crystal & symmetry & theory & result \\
\hline
Hf2Zr3Fe2 & C2/m & r2SCAN & Fermi-level DOS projected onto Hf 5d orbitals (per eV per Hf atom) 1.20; Fermi-level DOS projected onto Zr 4d orbitals (per eV per Zr atom) 0.78; Fermi-level DOS projected onto Fe 3d orbitals (per eV per Fe atom) 0.53 \\
tetragonal NiPd4Cu4 & I4/mmm & r2SCAN & Fermi-level DOS projected onto Ni 3d orbitals (per eV per Ni atom) 1.06; Fermi-level DOS projected onto Pd 4d orbitals (per eV per Pd atom) 0.31; Fermi-level DOS projected onto Cu 3d orbitals (per eV per Cu atom) 0.15 \\
tetragonal MgZr2Ga & P4/mmm & r2SCAN & Fermi-level DOS projected onto Zr 4d orbitals (per eV per Zr atom) 1.34; Fermi-level DOS projected onto Ga 4s orbitals (per eV per Ga atom) 0.006; Fermi-level DOS projected onto Ga 4p orbitals (per eV per Ga atom) 0.26 \\
orthorhombic Pd4Sn & Fdd2 & r2SCAN & Fermi-level DOS projected onto Pd 4d orbitals (per eV per Pd atom) 0.37; Fermi-level DOS projected onto Sn 5s orbitals (per eV per Sn atom) 0.10; Fermi-level DOS projected onto Sn 5p orbitals (per eV per Sn atom) 0.36 \\